Simulation summary

formula  space group  system  functional  result
Y₂S₂Te  P-3m1  -  PET-OMat-S (machine-learned potential)  lowest optical phonon at the zone centre (negative if imaginary) 78.31 cm⁻¹; mean lattice thermal conductivity at 300 K 2.300 W/(m K); lattice thermal conductivity across the c axis at 300 K 2.207 W/(m K); lattice thermal conductivity along the c axis at 300 K 2.484 W/(m K); mean lattice thermal conductivity at 300 K with a single isotope of each element 2.319 W/(m K)
C₁₀H₈Br₂Fe  P2₁  under 2 GPa  PET-OMat-S+D3(BJ) (machine-learned potential)  lowest optical phonon at the zone centre (negative if imaginary) 39.37 cm⁻¹
Hf₃Ti₂In  Cmmm  under 6 GPa  PET-MAD-S 1.6 (machine-learned potential)  lowest optical phonon at the zone centre (negative if imaginary) 107.0 cm⁻¹
NbAl  Fd-3m  cell parameters taken from WAl  LDA  lowest optical phonon at the zone centre (negative if imaginary) 220.0 cm⁻¹
Ba2Ag6AlGa3  P-6m2  -  r²SCAN  lowest optical phonon at the zone centre (negative if imaginary) 47.39 cm⁻¹
Hg₃ZnSe₄  R3m  (11-20)-plane biaxial strain: +2%  SG4  lowest optical phonon at the zone centre (negative if imaginary) 20.58 cm⁻¹
AgTaW₂Mo₄  P4/mmm  -  PET-MAD-S 1.6 (machine-learned potential)  lowest optical phonon at the zone centre (negative if imaginary) 106.2 cm⁻¹
NaHgSbS₄  I-4  -  MACE-MPA-0 (machine-learned potential)  lowest optical phonon at the zone centre (negative if imaginary) 31.61 cm⁻¹
YTiAl4  F-43m  -  MACE-MPA-0 (machine-learned potential)  lowest optical phonon at the zone centre (negative if imaginary) 142.9 cm⁻¹
BeZn₂Te₃  Cmc2₁  -  r²SCAN  lowest optical phonon at the zone centre (negative if imaginary) 49.46 cm⁻¹
Al₃BN₂P₂  P-4m2  -  BEEF-vdW  lowest optical phonon at the zone centre (negative if imaginary) 177.5 cm⁻¹
SrAg₂SeTe  P3m1  -  PET-OMAD-S (machine-learned potential)  lowest optical phonon at the zone centre (negative if imaginary) 42.72 cm⁻¹
Ba3SrCa2S6  Cm  -  PBEsol  lowest optical phonon at the zone centre (negative if imaginary) 67.31 cm⁻¹; mean electronic relative permittivity 5.127; long-wavelength refractive index (mean over directions) 2.264
SrAl₂P₂  R-3m  -  r²SCAN  lowest optical phonon at the zone centre (negative if imaginary) 122.0 cm⁻¹
Cd₂AsCl  R3m  -  PBEsol  lowest optical phonon at the zone centre (negative if imaginary) 27.72 cm⁻¹
Cu2ZnPbS2Se2  Fmm2  -  PBEsol  lowest optical phonon at the zone centre (negative if imaginary) 57.48 cm⁻¹